With SevenNet-0 (machine-learned potential), we obtain for Ti₂Ni₄ZnAl (space group P3̄m1) a softest optical mode frequency at q = 0 (negative if unstable) of 63.06 1/cm.

Calculations on K₃Bi₂ScSe₆ (space group C2/m) with r²SCAN+rVV10 yield a theoretical electronic band gap of 2.02 eV.

With r2SCAN meta-GGA, we obtain for LaZn₂Ga₂ (space group I4/mmm) a real permittivity ε′ at 633 nm of -4.5 and an optical dielectric constant (imaginary part, 633 nm) of 26.

With PET-OMat-S (machine-learned potential), we obtain for MnAlSi (space group I4mm) a formation energy per atom of -0.42 eV/atom.

With r²SCAN+rVV10, we obtain for Tl₂TcI₂Br₄ (space group C2/m) a mh* (20° from a) of 0.97 mₑ, an effective mass of holes at 20° to the ab-plane normal of 1.2 mₑ and a mh* (∥ b) of 4.8 mₑ.

With PET-OMat-S (machine-learned potential), we obtain for PtCu₃Al₆ (space group P3m1) (-1.2% biaxial strain in the (0001) plane) a volume of 15.0 A^3/atom.

With r2SCAN meta-GGA, we obtain for Pd₅Pt₂Ga₃ (space group C2/m) a second-order elastic constant C44 of 63.8 GPa, a second-order elastic constant C55 of 52.1 GPa, a second-order elastic constant C66 of 69.2 GPa, a second-order elastic constant C15 of 9.4 GPa, a second-order elastic constant C25 of -1.4 GPa and a second-order elastic constant C35 of -10.5 GPa.

Measurements on CdIn2Se4 (P-42m) find a density of 5.54 g/cm³ (tetragonal pseudocubic). With r²SCAN+rVV10, we obtain for pseudocubic CdIn₂Se₄ an E above hull of 0.0 meV/atom, a cohesive energy (E_coh) of 3.20 eV/atom and a density ρ of 5.46 g/cm³.

With r²SCAN with spin–orbit coupling, we obtain for Ba₂Se₃ (space group C2/m) a magnitude of the valence-band spin splitting of 0.00 meV, a coefficient α of the SOC-induced valence-band spin splitting of 0.00 eV Å, a CB spin splitting of 0.00 meV and a conduction band spin splitting parameter αc of 0.00 eV Å.

With r2SCAN meta-GGA, we obtain for Nb₆Mo₅Fe (space group Immm) a second-order elastic constant C44 of 56.7 GPa, a second-order elastic constant C55 of 119 GPa and a second-order elastic constant C66 of 53.2 GPa.

With HSE06 hybrid DFT, we obtain for Zn₄Mn₃Ti₃O₁₆ (space group R32) a theoretical electronic band gap of 3.77 eV.

With r2SCAN meta-GGA, we obtain for Ba₃Nb₈H₂O₁₁ (space group I4/mmm) a volume of 14.2 A^3/atom.

Calculations on Na₄Ra₃P₄ (space group Immm) with r²SCAN+rVV10 shifted to the HSE06 gap yield a refractive index along the a axis at 589 nm of 3.02, a refractive index along the b axis at 589 nm of 3.15 and a refractive index along the c axis at 589 nm of 2.97.

With r²SCAN+rVV10 shifted to the HSE06 gap, we obtain for K₃AgSn₃Se₈ (space group P4/nbm) a static refractive index n(0) of 2.50, a high-frequency relative permittivity of 6.24, an index of refraction at 589 nm of 2.87, a birefringence Δn at long wavelengths of 0.313, a Δn at 589 nm of 0.485 and a direct absorption onset at α = 1 μm⁻¹ of 2.30 eV.

With r²SCANh, we obtain for CdAl₄As₄S (space group R3m) a total magnetic moment per atom of 0.00 μ_B/atom.

Calculations on a tantalum dopant on a titanium site in L12 TiPd₃ (space group Pm3̄m) (1 in 8) with TM (remark: doubtful) yield an electronic DOS in a window of about ±0.4 eV centered on the Fermi energy of 1.057 states/eV per atom.